First-principles data

| Formula | Symmetry | Theory | Result |
|---|---|---|---|
| HfSnGe2O8 | Cm | DFT-PBE | unit-cell volume 301.0 Å³; number of formula units Z 2 |
| Bi2VZr3Hf3 | P-62m, hexagonal | DFT (r2SCAN) | unit-cell volume (Z = 1) 202.0 Å³; volume per atom 22.45 Å³ |
| ordered Zr2AuZn0.25Hg0.75 | Immm, orthorhombic | PET-OMAD-S (machine-learned potential) | unit-cell volume (32 atoms) 618.2 Å³; volume per atom 19.32 Å³ |
| Pd6CoSb | P4/mmm, tetragonal | DFT (r2SCAN) | unit-cell volume 121.7 Å³; number of formula units Z 1 |
| AlIn5P4As2 | Cm, monoclinic | DFT-PBEsol | unit-cell volume 607.8 Å³; number of formula units Z 2 |
| AlCu | P4/mmm, tetragonal | DFT-PBEsol | unit-cell volume 25.78 Å³; number of atoms in the cell 2; volume per atom 12.89 Å³ |
| Al2RaBr6 | R3, rhombohedral | PET-MAD-S 1.6+D3(BJ) (machine-learned potential) | unit-cell volume (hexagonal axes, 27 atoms) 956.1 Å³ |
| MgK2H3F | Immm, orthorhombic | DFT-PBEsol | unit-cell volume (14 atoms) 215.1 Å³; volume per atom 15.36 Å³ |